First-principles data

PBEsol gives hexagonal CW (No. 187) a unit cell volume (Z = 1) of 20.55 Å³.

revTPSS gives GePdPt (No. 6) a unit cell volume of 134.9 Å³, a number of formula units Z of 3 and a volume per atom of 14.98 Å³.

HSE06 gives WMoRhAg (Pmmm) a unit cell volume (4 atoms) of 60.40 Å³ and a volume per atom of 15.10 Å³.

r2SCAN gives Ag₅Cd₈ (No. 217) a unit cell volume of 1005 Å³, a number of atoms in the cell of 52 and a volume per atom of 19.32 Å³.

r2SCAN gives InPS₂Se₂ (No. 1) a unit cell volume (6 atoms) of 161.9 Å³ and a volume per atom of 26.98 Å³.

PBEsol gives AgPt (No. 141) a unit cell volume of 125.7 Å³, a number of atoms in the cell of 8 and a volume per atom of 15.71 Å³.

PET-OMat-S (machine-learned potential) predicts that O₆Pb₂WZn (No. 225) has a unit cell volume of 533.9 Å³ and a number of atoms in the cell of 40.

PET-MAD-S 1.6+D3(BJ) (machine-learned potential) predicts that In₅N₂P₃ (No. 160) has a unit cell volume (hexagonal axes) of 631.5 Å³ and a number of atoms in the cell of 30.